Computed values

| formula | space group | theory | result |
|---|---|---|---|
| AuK3C4N4 | #161 | PET-OMat-S (machine-learned potential) | unit-cell volume (hexagonal axes) 1501 Å³; number of formula units Z 6 |
| GaInSeTe | #186 | r2SCAN+D3(BJ) | cell volume V 239.9 Å³; number of formula units Z 2 |
| Mg2AuHf | #216 | SevenNet-l3i5 (machine-learned potential) | volume of the unit cell (Z = 4) 311.0 Å³; volume per atom 19.44 Å³ |
| scheelite-type hafnium(IV) silicate | #88 | PET-OMAD-S+D3(BJ) (machine-learned potential) | unit cell volume 227.6 Å³; number of atoms in the cell 24 |